First-principles data

orthorhombic TmEu₂Pt₂Ga₉ (space group Immm)
functional: PBE+U
unit cell volume (28 atoms): 554.1 Å³
volume per atom: 19.79 Å³

AgAuPdSn (space group Pm)
functional: PET-OMat-S (machine-learned potential)
unit cell volume: 147.0 Å³
number of formula units Z: 2

cubic ordered Hf₀.₅Zr₀.₅Mo₂ (space group F4̄3m)
functional: TPSS
unit cell volume (24 atoms): 432.8 Å³

monoclinic Zr₂Ti₂Ge₃ (space group C2/m)
functional: DFT-PBEsol
unit cell volume (Z = 2): 272.5 Å³